Computed values

| compound | symmetry | theory | result |
|---|---|---|---|
| cubic Cs2CuRhF6 | No. 225 | DFT-HSE06 | conventional cell volume 654.0 Å³; number of atoms in the cell 40; volume per atom 16.35 Å³ |
| zincblende CdS | No. 216 | revPBE+D3(BJ) | unit cell volume (Z = 4) 197.5 Å³ |
| orthorhombic Pt3AgCu2Al2 | No. 47 | DFT-r2SCAN | volume of the unit cell (Z = 1) 112.4 Å³ |
| rhombohedral Sc4Al3N7 | No. 160 | BEEF-vdW | conventional cell volume (hexagonal axes) 429.4 Å³; number of atoms in the cell 42 |
| triclinic Co7Ge8TaTe8 | No. 1 | DFT-r2SCAN | cell volume V 445.0 Å³; number of formula units Z 1 |
| monoclinic CaBiO2Cl | No. 11 | DFT-PBEsol | cell volume V (Z = 2) 193.8 Å³ |
| Gd3HgN | Pm-3m | DFT-r2SCAN | unit-cell volume (5 atoms) 114.1 Å³ |
| ScAuZn | P-62m | DFT-PBEsol | cell volume V 157.4 Å³; number of atoms in the cell 9 |